First-principles data

BeAs2 (space group C2/c); TM; cell volume V: 891.8 Å³; number of atoms in the cell: 48
Ge1 Hf3 Si2 Ta3 (space group P$\bar{6}$2m, #189); DFT-LDA; volume of the unit cell (Z = 1): 153.4 Å³; volume per atom: 17.04 Å³
WSi2 (space group Fm-3m); PET-OMAD-S (machine-learned potential); cell volume: 197.9 Å³; number of formula units Z: 4
I2 Mg4 N1 Sb1 (space group I$\bar{4}$m2, #119); SevenNet-0 (machine-learned potential); cell volume (16 atoms): 395.6 Å³; volume per atom: 24.73 Å³
La3 O18 Re1 Si5 Sr1 (space group P1, #1); DFT (r2SCAN); unit cell volume (Z = 1): 425.6 Å³
Ag1 Cd2 Ga1 S2 Se2 (space group Cm, #8); DFT (r2SCAN); unit cell volume: 401.8 Å³; number of formula units Z: 2
Cu1 F1 O1 Tl1 (space group Ima2, #46); DFT (r2SCAN); volume of the unit cell (16 atoms): 245.6 Å³; volume per atom: 15.35 Å³
As2Se3 (space group C2/m); PBE+D4; volume of the conventional unit cell (Z = 4): 461.4 Å³; volume per atom: 23.07 Å³
Ga2 S1 Te3 Zn1 (space group P1, #1); DFT (PBEsol); conventional cell volume (Z = 1): 191.4 Å³; volume per atom: 27.35 Å³
Se5 Te1 (space group P1, #1); PET-OMAD-S+D3(BJ) (machine-learned potential); conventional cell volume (6 atoms): 141.3 Å³; volume per atom: 23.55 Å³
As2 B1 In3 Sb2 (space group Pmm2, #25); PET-MAD-S 1.6 (machine-learned potential); volume of the unit cell: 216.6 Å³; number of atoms in the cell: 8
B4 Ta1 W3 (space group Amm2, #38); PET-MAD-S 1.6 (machine-learned potential); unit cell volume: 168.7 Å³; number of formula units Z: 2; volume per atom: 10.54 Å³
LiAlSiGeO6 (space group P2); rigid-ion Morse (force field); unit-cell volume (10 atoms): 139.2 Å³
Bi2 Ca1 O8 Sn1 (space group P2, #3); DFT (r2SCAN); unit cell volume (12 atoms): 159.7 Å³
Fr2 Ge1 S4 (space group C2/m, #12); r2SCAN+rVV10; conventional cell volume (28 atoms): 925.7 Å³
L11 PtCu (space group R-3m); DFT (r2SCAN); unit cell volume (hexagonal axes, Z = 3): 81.68 Å³; volume per atom: 13.61 Å³
Fe2 Ni3 O12 Te2 (space group R3, #146); DFT (r2SCAN); volume of the unit cell (hexagonal axes): 598.5 Å³; number of formula units Z: 3
I1 Ir1 La1 (space group P6$_3$/mmc, #194); r2SCAN+rVV10; cell volume V: 381.6 Å³; number of formula units Z: 4
Ag6 Co1 (space group R$\bar{3}$, #148); DFT (r2SCAN); unit cell volume (hexagonal axes, Z = 3): 349.5 Å³
Ge3 La2 V2 (space group Immm, #71); DFT (r2SCAN); volume of the unit cell: 3428 Å³; number of atoms in the cell: 154
VOF$_3$ (vanadyl trifluoride) (space group P$\bar{4}$2$_1$m, #113); r2SCAN+U+rVV10; volume of the conventional unit cell: 245.4 Å³; number of formula units Z: 4
Ba1 Cu1 Ge2 Ru1 (space group I$\bar{4}$m2, #119); DFT (PBEsol); unit-cell volume (Z = 2): 204.7 Å³; volume per atom: 20.47 Å³
Te1 Y2 Zn2 (space group R$\bar{3}$m, #166); DFT (r2SCAN); unit cell volume (hexagonal axes, Z = 3): 363.6 Å³
Ir4P4Te3S (space group R3); DFT (PBEsol); unit cell volume (hexagonal axes, 36 atoms): 628.9 Å³
Hf1 Nb1 Sn2 Ta1 Zr1 (space group C2, #5); PET-OMAD-S (machine-learned potential); unit-cell volume: 246.7 Å³; number of formula units Z: 2; volume per atom: 20.56 Å³
Cr1 Rh1 Ti2 (space group P4/mmm, #123); r2SCAN+rVV10; unit cell volume (Z = 1): 55.94 Å³
KS (space group P-6m2); DFT (PBEsol); volume of the conventional unit cell: 117.8 Å³; number of atoms in the cell: 4
Co7 Ru1 (space group I4/mmm, #139); DFT (PBEsol) (remark: doubtful: it relaxed to a cell whose proportions differ from the given one's by over 8%); conventional cell volume (Z = 2): 176.7 Å³; volume per atom: 11.04 Å³
KYbSiS4 (space group P21); DFT (PBE); unit cell volume: 358.1 Å³; number of atoms in the cell: 14
Cs2 Eu1 Sb2 Sr1 (space group P$\bar{4}$m2, #115); r2SCAN+rVV10; cell volume V (6 atoms): 277.3 Å³
As2 Cr1 Zr1 (space group P$\bar{3}$m1, #164); hybrid DFT (HSE06); cell volume (4 atoms): 75.04 Å³
InB3AsSb3 (space group Amm2); TM; unit cell volume: 324.8 Å³; number of formula units Z: 2